Simulation summary

At the r²SCAN+rVV10 level, cubic Pt(110)/tetragonal La2O2Te(103) shows a shortest distance across of 2.08 Å and an interface dipole of 1.94 eV.

At the r²SCAN+rVV10 level, I4/mcm CoSn2(100) on Fm-3m Rb2TeCl6(111) shows a shortest distance across of 3.50 Å and an interface dipole of 0.28 eV.

At the r²SCAN+rVV10 level, tetragonal RuO2(101)/orthorhombic FeAs2(010) shows a shortest distance across of 1.77 Å and an interface dipole of 0.49 eV.

According to r²SCAN+rVV10, orthorhombic CaCl2(010)/monoclinic B4C(010), fit 2 has a shortest distance across of 1.82 Å and an interface dipole of 0.652 eV.

According to r²SCAN+rVV10, Pnma PdSi(011) on Fdd2 Sr3P4(010) has a shortest distance across of 2.24 Å and an interface dipole of 1.51 eV.

At the r²SCAN+rVV10 level, monoclinic AlGa3N4(010) [wurtzite (11-20)]/orthorhombic Bi2SiO5(100) shows a shortest distance across of 1.79 Å.

At the r²SCAN+rVV10 level, cubic LaP(100)/cubic ZnGa2O4(100) shows a shortest distance across of 2.31 Å and an interface dipole of -1.27 eV.

According to r²SCAN+rVV10, hexagonal MoN(10-10)/orthorhombic SrZrO3(010), fit 2 has a shortest distance across of 2.19 Å.

According to r²SCAN+rVV10, cubic Fe(110)/tetragonal InGaAs2(100) [zincblende (110)] has a shortest distance across of 2.38 Å and an interface dipole of 0.26 eV.

According to r²SCAN+rVV10, cubic Cs2TeBr6(100)/tetragonal Cu2ZnSnS4(001) has a shortest distance across of 2.90 Å.

At the r²SCAN+rVV10 level, hexagonal V2AlC(0001)/orthorhombic SrTa2O6(100) shows a shortest distance across of 1.92 Å and an interface dipole of 1.31 eV.

According to r²SCAN+rVV10, orthorhombic PtGe2(010)/rhombohedral AgInO2(01-12) has a shortest distance across of 1.88 Å and an interface dipole of -0.01 eV.

According to r²SCAN+rVV10, hexagonal Ru(10-10)/rhombohedral KBiS2(10-14) has a shortest distance across of 2.26 Å.

At the r²SCAN+rVV10 level, cubic ScAl3(100)/tetragonal InGaSb2(001) [zincblende (100)] shows a shortest distance across of 2.67 Å and an interface dipole of -0.52 eV.

At the r²SCAN+rVV10 level, P6/mmm VB2(10-11) on Pnma BeAl2O4(100) shows a shortest distance across of 1.55 Å and an interface dipole of 0.97 eV.

According to r²SCAN+rVV10, tetragonal TiAl3(112)/monoclinic Ga2S3(010) has a shortest distance across of 2.28 Å.

At the r²SCAN+rVV10 level, hexagonal Ti2AlC(0001)/tetragonal CdZnTe2(100) [zincblende (110)] shows a shortest distance across of 2.68 Å and an interface dipole of 0.65 eV.

At the r²SCAN+rVV10 level, orthorhombic NbB(111)/rhombohedral GeSb2Te4(0001) shows a shortest distance across of 2.27 Å and an interface dipole of -0.10 eV.

According to r²SCAN+rVV10, hexagonal Dy(10-10)/tetragonal AlGaAs2(100) [zincblende (110)] has a shortest distance across of 2.70 Å and an interface dipole of -1.10 eV.

At the r²SCAN+rVV10 level, tetragonal AgAuF4(100)/orthorhombic SrBi2Ta2O9(100) shows a shortest distance across of 2.37 Å and an interface dipole of -0.07 eV.

At the r²SCAN+rVV10 level, cubic MgAl2O4(100)/cubic BaSnO3(100) shows a shortest distance across of 1.90 Å.

At the r²SCAN+rVV10 level, orthorhombic Pt3Ge2(001)/orthorhombic FeP2(010) shows a shortest distance across of 2.27 Å and an interface dipole of -0.338 eV.

According to r²SCAN+rVV10, orthorhombic Co2Si(001)/trigonal GeO2(10-10) has a shortest distance across of 1.69 Å and an interface dipole of -0.38 eV.

At the r²SCAN+rVV10 level, tetragonal RuO2(110)/rhombohedral MgPdF6(21-3-2) shows a shortest distance across of 1.98 Å and an interface dipole of -2.02 eV.